First-principles data

| compound | symmetry | method | remark | result |
|---|---|---|---|---|
| SnCs$_2$As$_2$ | #72 | HSE06+SOC | - | undoped conductivity over relaxation time (a, 900 K) 0.00011 ×10¹⁸ per Ω m s; undoped conductivity over relaxation time (b, 900 K) 0.00010 ×10¹⁸ per Ω m s; undoped conductivity over relaxation time (c, 900 K) 0.00047 ×10¹⁸ per Ω m s |
| AgSrSeF | #129 | r2SCAN+SOC | - | undoped conductivity over relaxation time (a, 900 K) 0.00082 ×10¹⁸ per Ω m s; undoped conductivity over relaxation time (c, 900 K) 0.00041 ×10¹⁸ per Ω m s |
| InSrAs | #62 | r2SCAN+SOC | The undoped crystal's own electrons and holes change the coefficient by 10 μV/K or more up to 10²⁰ per cm³ at 300 K, up to 10²⁰ at 600 K and up to 10²⁰ at 900 K, and the second set's often at heavier doping and lower temperature too. Those values, of which some even have their sign reversed, hang on the overlap, and on giving electrons and holes the same relaxation time. r2SCAN can close a real gap. HSE06 gives these bands no gap | undoped conductivity over relaxation time (c, 300 K) 29 ×10¹⁸ per Ω m s; undoped conductivity over relaxation time (c, 600 K) 33 ×10¹⁸ per Ω m s; undoped conductivity over relaxation time (c, 900 K) 37 ×10¹⁸ per Ω m s |
| LaCuTeS | P21/c | r2SCAN+SOC | The undoped crystal's own electrons and holes change the coefficient by 10 μV/K or more up to 10¹⁸ per cm³ at 600 K and up to 10¹⁹ at 900 K, and the second set's often at heavier doping and lower temperature too. Those values hang on the gap, and on giving electrons and holes the same relaxation time. r2SCAN usually makes a gap too narrow. HSE06 gives these bands a gap of 0.87 eV | undoped conductivity over relaxation time (third, 300 K) 1.4e-05 ×10¹⁸ per Ω m s; undoped conductivity over relaxation time (third, 600 K) 0.0077 ×10¹⁸ per Ω m s; undoped conductivity over relaxation time (third, 900 K) 0.085 ×10¹⁸ per Ω m s |